First-principles data

ordered GeSe0.875S0.125 [P-1, no. 2] was studied in AMSET without the carriers' screening of phonons (r2SCAN's bands fitted to HSE06's, with spin-orbit coupling), where its fraction of hole scattering due to polar phonons in the pure crystal at 600 K equals 89 %, its ratio of the maximum p-type power factor along the best axis to the worst-axis power factor at the same carrier concentration (AMSET, 600 K) equals 2.0, its p-type PF_max (AMSET, best axis, 600 K) equals 20.2 μW/(cm K²), its σ (p = 10¹⁹ cm⁻³, 600 K, AMSET) equals 22 S/cm and its hole drift mobility μ computed using AMSET at a carrier density of 10¹⁹ cm⁻³ and 600 K equals 14 cm²/Vs.